Simulation summary

ZrSnSe4 in No. 2
functional: HSE06+D3(BJ)
volume of the conventional unit cell: 146.9 Å³
number of atoms in the cell: 6
volume per atom: 24.48 Å³

OsRuAs4 in No. 10
functional: GGA-PBE
volume of the unit cell: 103.7 Å³
number of atoms in the cell: 6

ScMnIr4 in No. 216
functional: rMS-RPBEl
remark: not the ground state
volume of the unit cell (24 atoms): 388.4 Å³

Ce2VZnAs2O2 in P-4m2
functional: r²SCAN
cell volume (8 atoms): 145.7 Å³

Co5PtCu6 in No. 189
functional: EAM (force field)
unit cell volume (12 atoms): 139.3 Å³

Ca2CdAs2 in No. 8
functional: r2SCAN+rVV10
cell volume V (50 atoms): 1233 Å³
volume per atom: 24.66 Å³

YMo2N5 in No. 15
functional: r²SCAN
cell volume (Z = 8): 691.2 Å³
volume per atom: 10.80 Å³

Y4CoO7 in No. 2
functional: PBE+U
volume of the conventional unit cell (24 atoms): 321.4 Å³
volume per atom: 13.39 Å³

Ba3CaS4 in I4/mmm
functional: HSE
volume of the conventional unit cell: 490.4 Å³
number of formula units Z: 2

CoRu4Ir in No. 38
functional: r²SCAN
cell volume V (Z = 2): 158.8 Å³

Tc2Ru3C in No. 187
functional: r²SCAN
volume of the unit cell: 74.58 Å³
number of formula units Z: 1
volume per atom: 12.43 Å³

GaAlTeS in No. 156
functional: PET-OMAD-S+D3(BJ) (machine-learned potential)
unit cell volume: 95.76 Å³
number of formula units Z: 1
volume per atom: 23.94 Å³

InNbS4 in No. 166
functional: PET-OMat-S (machine-learned potential)
unit-cell volume (hexagonal axes, Z = 3): 378.5 Å³
volume per atom: 21.03 Å³

MoIrSi in No. 74
functional: HISS
unit cell volume (Z = 4): 165.2 Å³
volume per atom: 13.77 Å³

Ni2GaGeO6 in R3
functional: r2SCAN+U
conventional cell volume (hexagonal axes): 284.4 Å³
number of formula units Z: 3

Li4Cr3Ti3Sn2O16 in No. 8
functional: r2SCAN+U
volume of the conventional unit cell (56 atoms): 583.0 Å³

CeIr5 in No. 191
functional: r²SCAN
unit cell volume (Z = 1): 104.0 Å³
volume per atom: 17.33 Å³

Hf3TaSiGe in Aem2
functional: PET-OMat-S (machine-learned potential)
unit cell volume: 440.7 Å³
number of formula units Z: 4

AgAuP2O6 in Cm
functional: GGA-PBE
unit cell volume: 1108 Å³
number of atoms in the cell: 40

TiAl in Fd-3m
functional: r2SCAN+D3(BJ)-ATM
unit cell volume: 258.2 Å³
number of atoms in the cell: 16

Ni6AlSi in No. 123
functional: r²SCAN
volume of the unit cell: 85.41 Å³
number of formula units Z: 1

In7GaAs8 in No. 6
functional: PET-MAD-S 1.6 (machine-learned potential)
unit cell volume: 443.1 Å³
number of formula units Z: 1

LiPt2AlO6 in No. 12
functional: r2SCAN+rVV10
volume of the conventional unit cell: 221.0 Å³
number of atoms in the cell: 20
volume per atom: 11.05 Å³

Hf3ZrAl2 in No. 164
functional: GGA-PBEsol
conventional cell volume: 116.8 Å³
number of formula units Z: 1

gray As
functional: SCAN
volume of the conventional unit cell (hexagonal axes): 131.6 Å³
number of atoms in the cell: 6

AlB3N4 in No. 215
functional: GGA-PBEsol
cell volume: 55.74 Å³
number of formula units Z: 1
volume per atom: 6.967 Å³

Tl3Lu2Br9 in No. 164
functional: GGA-PBE
unit cell volume (Z = 1): 509.2 Å³

CsKSiF6 in No. 216
functional: LDA
volume of the unit cell (36 atoms): 570.2 Å³

BaRu2Sb2 in No. 139
functional: revTPSS
conventional cell volume (10 atoms): 234.9 Å³
volume per atom: 23.49 Å³

Ni3ZnGa2 in No. 123
functional: r²SCAN
cell volume (Z = 1): 70.86 Å³
volume per atom: 11.81 Å³

FeMoO4·H2O in No. 15
functional: r2SCAN+U
volume of the unit cell: 443.2 Å³
number of formula units Z: 4
volume per atom: 12.31 Å³

BePbSb2 in No. 122
functional: r²SCAN
cell volume: 470.6 Å³
number of atoms in the cell: 16